First-principles data

Task: estimate the SevenNet-0 (machine-learned potential) result for InTe (Fm-3m).
Answer: volume of the conventional unit cell 250.7 Å³, number of formula units Z 4 and volume per atom 31.34 Å³

Task: estimate the r2SCAN+U result for BaSrTiF6 (P2/c).
Answer: volume of the conventional unit cell 604.8 Å³ and number of atoms in the cell 36

Task: estimate the r2SCAN+rVV10 result for C20H6F10N2 (P-1).
Answer: volume of the conventional unit cell (38 atoms) 396.7 Å³

Task: estimate the r2SCAN+rVV10 result for TeSe4 (Cc).
Answer: volume of the conventional unit cell (Z = 4) 643.4 Å³ and volume per atom 32.17 Å³

Task: estimate the PBE result for PbNbCSn (P3m1).
Answer: volume of the conventional unit cell 88.68 Å³ and number of atoms in the cell 4

Q: What does r2SCAN+U give for ScMoI2Cl4 (Pmma)?
A: The volume of the conventional unit cell is 541.8 Å³ and the number of formula units Z is 2.

Q: What does MACE-MPA-0+D3(BJ) (machine-learned potential) give for SrPbBr4 (P4/nmm)?
A: The volume of the conventional unit cell is 395.4 Å³ and the number of atoms in the cell is 12.

Task: estimate the r2SCAN+rVV10 result for La2YLuO4Te2 (Amm2).
Answer: volume of the conventional unit cell (20 atoms) 404.6 Å³ and volume per atom 20.23 Å³

Task: estimate the r2SCAN result for Sc3InN4 (Pm-3m).
Answer: volume of the conventional unit cell 94.43 Å³ and number of formula units Z 1

Q: What does vdW-DF-cx give for Tl4Sb4TeS7 (P1)?
A: The volume of the conventional unit cell is 441.4 Å³ and the number of formula units Z is 1.

Task: estimate the r2SCAN result for Ga2AlP2As (Cm).
Answer: volume of the conventional unit cell (Z = 2) 253.4 Å³

Task: estimate the r2SCAN+rVV10 result for Eu2Br5 (P21/m).
Answer: volume of the conventional unit cell (14 atoms) 439.0 Å³

Task: estimate the PBE result for Na3BiO4 (P2/c).
Answer: volume of the conventional unit cell 218.7 Å³ and number of formula units Z 2

Q: What does PET-OMAD-S (machine-learned potential) give for CaPb (P4/mmm)?
A: The volume of the conventional unit cell is 57.29 Å³ and the number of atoms in the cell is 2.

Task: estimate the r2SCAN+rVV10 result for HfBeSi (P-6m2).
Answer: volume of the conventional unit cell (Z = 1) 41.85 Å³

Task: estimate the BEEF-vdW result for Ir2Ga3 (P-3m1).
Answer: volume of the conventional unit cell (5 atoms) 81.94 Å³